MS2 run on monoclinic yttrium orthotantalate (P21/c, no. 14) finished: hole eff. mass (directional harmonic avg.) = 3.329 m_e
r²SCAN run on zinc blende boron monophosphide (F-43m, no. 216), +1.5% biaxial strain in the (110) plane finished: me* = 0.31 m_e; vs experimental value: unstrained BP (zincblende, F-43m): electron mass 0.67 m_e (300 K)